compound	symmetry	method	remark	refractive index	birefringence Δn	experiment
rock salt lithium bromide	Fm-3m	DFT (LDA)	of the electrons alone, at long wavelengths	1.92	0.000	refractive index = 1.778 (cubic, single crystal, at 1000 nm, 298 K)